Computed values

Task: estimate the r²SCAN+rVV10 result for Zr(0001) [P6₃/mmc]/CaSc₂O₄(100) [Pnma].
Answer: smallest cross-interface atomic separation 2.06 Å and dipole potential step across the interface 2.80 eV

Task: estimate the r²SCAN+rVV10 result for PtSn(101̄0) [P6₃/mmc]/AlF₃(112̄0) [R3̄c].
Answer: smallest cross-interface atomic separation 2.78 Å and dipole potential step across the interface 0.01 eV

Task: estimate the r²SCAN+rVV10 result for Pt(100) [Fm3̄m]/NbP(001) [I4₁md], lattice match 3.
Answer: smallest cross-interface atomic separation 2.47 Å

Task: estimate the r²SCAN+rVV10 result for Cu₆Sn₅(100) [C2/c]/Sc₄C₃(110) [I4̄3d].
Answer: smallest cross-interface atomic separation 2.05 Å and dipole potential step across the interface 2.21 eV

Task: estimate the r²SCAN+rVV10 result for Fm-3m Pt(110) on F-43m CuBr(110).
Answer: smallest cross-interface atomic separation 2.47 Å and dipole potential step across the interface 0.47 eV

Q: What does r²SCAN+rVV10 give for Cu₃Al(100) [Pmmn]/Si₂N₂O(010) [Cmc2₁]?
A: The smallest cross-interface atomic separation is 1.84 Å and the dipole potential step across the interface is -0.75 eV.

Q: What does r²SCAN+rVV10 give for LaZn(110) [Pm3̄m]/Ta₂O₅(100) [C2/c]?
A: The smallest cross-interface atomic separation is 2.42 Å and the dipole potential step across the interface is -1.39 eV.

Q: What does r²SCAN+rVV10 give for TaSi₂(0001) [P6₄22]/AlInAs₂(100) [P4̄m2] [zincblende (110)]?
A: The smallest cross-interface atomic separation is 2.39 Å and the dipole potential step across the interface is -0.400 eV.

Task: estimate the r²SCAN+rVV10 result for Ag(100) [Fm3̄m]/CrSBr(001) [Pmmn].
Answer: smallest cross-interface atomic separation 2.85 Å and dipole potential step across the interface -1.19 eV

Task: estimate the r²SCAN+rVV10 result for NbGe₂(0001) [P6₂22]/SiO₂(101) [I4̄2d].
Answer: smallest cross-interface atomic separation 1.88 Å

Q: What does r²SCAN+rVV10 give for Hf₂Te(001) [C2/m]/Ge₂Sb₂Te₅(0001) [P3̄m1]?
A: The smallest cross-interface atomic separation is 2.89 Å and the dipole potential step across the interface is -0.79 eV.

Task: estimate the r²SCAN+rVV10 result for ScNi₂(100) [Fd3̄m]/La₂O₃(0001) [P3̄m1].
Answer: smallest cross-interface atomic separation 2.00 Å and dipole potential step across the interface 1.96 eV

Q: What does r²SCAN+rVV10 give for Cu₃NbSe₄(100) [P4̄3m]/RuP₂(101) [Pnnm]?
A: The smallest cross-interface atomic separation is 2.33 Å.

Task: estimate the r²SCAN+rVV10 result for F-43m SiC(100) on P63mc CdS(10-10).
Answer: smallest cross-interface atomic separation 1.88 Å

Q: What does r²SCAN+rVV10 give for P-3m1 Ag2F(01-11) on Fd-3m C(110)?
A: The smallest cross-interface atomic separation is 2.27 Å.

Task: estimate the r²SCAN+rVV10 result for LuMg(100) [Pm3̄m]/MgO(100) [Fm3̄m].
Answer: smallest cross-interface atomic separation 2.21 Å and dipole potential step across the interface 2.13 eV